cubic platinum (No. 225) by EAM (force field) → volume of the unit cell 60.24 Å³, number of atoms in the cell 4